{"formula": "V5Zn", "sg": "Cmmm, orthorhombic", "xc": "DFT (r2SCAN)", "mean atoms-in-molecules (AIM) charge on V [e]": 0.17, "mean atoms-in-molecules (AIM) charge on Zn [e]": -0.84}
{"formula": "TbHg", "sg": "Pm-3m, cubic", "xc": "DFT (r2SCAN)", "mean atoms-in-molecules (AIM) charge on Tb [e]": 1.53, "mean atoms-in-molecules (AIM) charge on Hg [e]": -1.53}
{"formula": "Sr3Zn3Ge2", "sg": "Cmcm, orthorhombic", "xc": "DFT (r2SCAN)", "mean atoms-in-molecules (AIM) charge on Sr [e]": 1.36, "mean atoms-in-molecules (AIM) charge on Zn [e]": -0.48, "mean atoms-in-molecules (AIM) charge on Ge [e]": -1.32}
{"formula": "Sc6RuIn3", "sg": "P21/m, monoclinic", "xc": "DFT (r2SCAN)", "mean atoms-in-molecules (AIM) charge on Sc [e]": 1.29, "mean atoms-in-molecules (AIM) charge on Ru [e]": -2.84, "mean atoms-in-molecules (AIM) charge on In [e]": -1.63}
{"formula": "alpha-P4S4", "sg": "C2/c, monoclinic", "xc": "r2SCAN+rVV10", "mean atoms-in-molecules (AIM) charge on P [e]": 0.61, "mean atoms-in-molecules (AIM) charge on S [e]": -0.61}
{"formula": "CaAgZn", "sg": "C2/m", "xc": "DFT (r2SCAN)", "mean atoms-in-molecules (AIM) charge on Ca [e]": 1.38, "mean atoms-in-molecules (AIM) charge on Ag [e]": -0.92, "mean atoms-in-molecules (AIM) charge on Zn [e]": -0.46}
{"formula": "NaYZrS4", "sg": "P2/m", "xc": "DFT (r2SCAN)", "mean atoms-in-molecules (AIM) charge on Na [e]": 0.88, "mean atoms-in-molecules (AIM) charge on Y [e]": 2.00, "mean atoms-in-molecules (AIM) charge on Zr [e]": 2.22, "mean atoms-in-molecules (AIM) charge on S [e]": -1.27}
{"formula": "Y2Rh5Ga4", "sg": "Fmmm", "xc": "DFT (r2SCAN)", "mean atoms-in-molecules (AIM) charge on Y [e]": 1.82, "mean atoms-in-molecules (AIM) charge on Rh [e]": -0.92, "mean atoms-in-molecules (AIM) charge on Ga [e]": 0.24}